First-principles data

Compound, Space group, Method, Result
CsTlAgCl4, Cmcm, r2SCAN+rVV10, number of electrons in occupied 5p states per Cs atom 6.0; occupied Cs 5p band center relative to the Fermi level -6.78 eV; number of electrons in occupied 6s states per Tl atom 2.0; occupied Tl 6s band center relative to the Fermi level -3.71 eV; number of electrons in occupied 6p states per Tl atom 0.7; number of electrons in occupied 4d states per Ag atom 9.5
Heusler YCu2In, Fm-3m, DFT (r2SCAN), number of electrons in occupied 5p states per In atom 2.7; occupied In 5p band center relative to the Fermi level -2.56 eV
CaVAs2O7, P2_1/c, r2SCAN+U, number of electrons in occupied 2p states per O atom 5.0; centroid of the occupied O 2p PDOS (E_VBM = 0) -3.85 eV
Ca2Pt4Ga3Sn, P-4m2, DFT (r2SCAN), number of electrons in occupied 5d states per Pt atom 9.1; occupied Pt 5d band center relative to the Fermi level -3.66 eV; number of electrons in occupied 4s states per Ga atom 1.3; occupied Ga 4s band center relative to the Fermi level -6.84 eV; number of electrons in occupied 4p states per Ga atom 2.4; occupied Ga 4p band center relative to the Fermi level -3.53 eV
La2MoO5, P4/m, r2SCAN+U, number of electrons in occupied 2p states per O atom 4.8; centroid of the occupied O 2p PDOS (E_VBM = 0) -3.59 eV
La2Rh5Sb2, P4/mmm, DFT (r2SCAN), number of electrons in occupied 5d states per La atom 2.1; occupied La 5d band center relative to the Fermi level -2.62 eV; number of electrons in occupied 4f states per La atom 0.2; occupied La 4f band center relative to the Fermi level -1.78 eV; number of electrons in occupied 4d states per Rh atom 8.4; occupied Rh 4d band center relative to the Fermi level -2.17 eV
Mn2TaAl, P4/mmm, DFT (r2SCAN), number of electrons in occupied 3d states per Mn atom 5.7; occupied Mn 3d band center relative to the Fermi level -2.57 eV; number of electrons in occupied 5d states per Ta atom 4.1; occupied Ta 5d band center relative to the Fermi level -2.55 eV; number of electrons in occupied 3p states per Al atom 2.6; occupied Al 3p band center relative to the Fermi level -3.42 eV
Sr2CuZn3Sn4, P-4m2, DFT (r2SCAN), number of electrons in occupied 3d states per Cu atom 9.8; occupied Cu 3d band center relative to the Fermi level -2.85 eV; number of electrons in occupied 3d states per Zn atom 10; occupied Zn 3d band center relative to the Fermi level -7.70 eV; number of electrons in occupied 5s states per Sn atom 1.7; occupied Sn 5s band center relative to the Fermi level -7.41 eV
CeFe2Cl8, C2/m, r2SCAN+U+rVV10, number of electrons in occupied 5d states per Ce atom 1.8; number of electrons in occupied 4f states per Ce atom 1.0; centroid of the occupied Ce 4f PDOS (E_VBM = 0) -1.35 eV; number of electrons in occupied 3d states per Fe atom 6.1; centroid of the occupied Fe 3d PDOS (E_VBM = 0) -4.26 eV; number of electrons in occupied 3p states per Cl atom 5.4
ScInO2Cl2, Pmm2, r2SCAN+rVV10, number of electrons in occupied 2p states per O atom 5.0; centroid of the occupied O 2p PDOS (E_VBM = 0) -1.96 eV; number of electrons in occupied 3p states per Cl atom 5.4; centroid of the occupied Cl 3p PDOS (E_VBM = 0) -1.48 eV
ZrPd4Au3, I4/mmm, DFT (r2SCAN), number of electrons in occupied 4d states per Zr atom 2.8; occupied Zr 4d band center relative to the Fermi level -3.40 eV; number of electrons in occupied 4d states per Pd atom 9.3; occupied Pd 4d band center relative to the Fermi level -2.86 eV; number of electrons in occupied 5d states per Au atom 9.7; occupied Au 5d band center relative to the Fermi level -4.45 eV
CsTlAgI3, P2_1/m, r2SCAN+rVV10, number of electrons in occupied 5p states per Cs atom 6.0; centroid of the occupied Cs 5p PDOS (E_VBM = 0) -7.84 eV; number of electrons in occupied 6s states per Tl atom 2.0; centroid of the occupied Tl 6s PDOS (E_VBM = 0) -3.92 eV; number of electrons in occupied 6p states per Tl atom 1.0; number of electrons in occupied 4d states per Ag atom 9.9
KScGe2O6, C2/c, DFT (r2SCAN), number of electrons in occupied 3p states per K atom 6.0; centroid of the occupied K 3p PDOS (E_VBM = 0) -10.54 eV; number of electrons in occupied 3d states per Sc atom 1.2; centroid of the occupied Sc 3d PDOS (E_VBM = 0) -2.37 eV; number of electrons in occupied 4s states per Ge atom 0.5; centroid of the occupied Ge 4s PDOS (E_VBM = 0) -6.98 eV
CsK2MnBr5, I4/mcm, r2SCAN+U+rVV10, number of electrons in occupied 5p states per Cs atom 6.0; centroid of the occupied Cs 5p PDOS (E_VBM = 0) -6.78 eV; number of electrons in occupied 3p states per K atom 6.0; centroid of the occupied K 3p PDOS (E_VBM = 0) -12.35 eV; number of electrons in occupied 3d states per Mn atom 5.2; centroid of the occupied Mn 3d PDOS (E_VBM = 0) -3.16 eV
BaPuN2, P6_3/mmc, DFT (r2SCAN), number of electrons in occupied 5p states per Ba atom 5.9; occupied Ba 5p band center relative to the Fermi level -13.26 eV; number of electrons in occupied 6d states per Pu atom 1.7; occupied Pu 6d band center relative to the Fermi level -2.67 eV; number of electrons in occupied 5f states per Pu atom 5.0; occupied Pu 5f band center relative to the Fermi level -1.23 eV
Ba3In2NpO9, P-3m1, r2SCAN+U, number of electrons in occupied 6d states per Np atom 1.8; centroid of the occupied Np 6d PDOS (E_VBM = 0) -3.54 eV; number of electrons in occupied 5f states per Np atom 3.6; centroid of the occupied Np 5f PDOS (E_VBM = 0) -1.89 eV; number of electrons in occupied 2p states per O atom 4.9; centroid of the occupied O 2p PDOS (E_VBM = 0) -2.00 eV
V13Ga3, Amm2, DFT (r2SCAN), number of electrons in occupied 3d states per V atom 3.9; occupied V 3d band center relative to the Fermi level -1.67 eV; number of electrons in occupied 4s states per Ga atom 1.2; occupied Ga 4s band center relative to the Fermi level -7.24 eV; number of electrons in occupied 4p states per Ga atom 2.8; occupied Ga 4p band center relative to the Fermi level -2.93 eV
Cs3LaBi2Se6, C2/m, r2SCAN+rVV10, number of electrons in occupied 5p states per Cs atom 6.0; centroid of the occupied Cs 5p PDOS (E_VBM = 0) -8.15 eV; number of electrons in occupied 5d states per La atom 1.7; number of electrons in occupied 4f states per La atom 0.2; centroid of the occupied La 4f PDOS (E_VBM = 0) -0.69 eV; number of electrons in occupied 6s states per Bi atom 2.0
FrCdCmSe3, Cmcm, r2SCAN+rVV10, number of electrons in occupied 4d states per Cd atom 10; centroid of the occupied Cd 4d PDOS (E_VBM = 0) -8.04 eV; Cm 6d PDOS per atom integrated over occupied states 1.9; Cm 5f PDOS per atom integrated over occupied states 7.2; centre of the filled Cm 5f band with respect to the valence band maximum -2.48 eV; number of electrons in occupied 4p states per Se atom 4.9
C7H9NO3, P2_12_12_1, r2SCAN+rVV10, number of electrons in occupied 2p states per N atom 1.8; centroid of the occupied N 2p PDOS (E_VBM = 0) -7.93 eV
Ce4Rh4Si3, C2/c, DFT (r2SCAN), number of electrons in occupied 3p states per Si atom 2.8; occupied Si 3p band center relative to the Fermi level -2.97 eV
Y6InSi2Se3, C2/m, r2SCAN+rVV10, number of electrons in occupied 3p states per Si atom 3.2; occupied Si 3p band center relative to the Fermi level -1.69 eV; number of electrons in occupied 4p states per Se atom 4.6; occupied Se 4p band center relative to the Fermi level -4.38 eV
Mg4InGa5, P4/mmm, DFT (r2SCAN), number of electrons in occupied 5s states per In atom 1.2; occupied In 5s band center relative to the Fermi level -4.65 eV; number of electrons in occupied 5p states per In atom 1.7; occupied In 5p band center relative to the Fermi level -4.58 eV; number of electrons in occupied 4s states per Ga atom 1.5; occupied Ga 4s band center relative to the Fermi level -5.82 eV
ordered Hf0.5Ti0.5AgGe2, P4mm, DFT (r2SCAN), number of electrons in occupied 4s states per Ge atom 1.4; occupied Ge 4s band center relative to the Fermi level -8.51 eV; number of electrons in occupied 4p states per Ge atom 2.9; occupied Ge 4p band center relative to the Fermi level -3.22 eV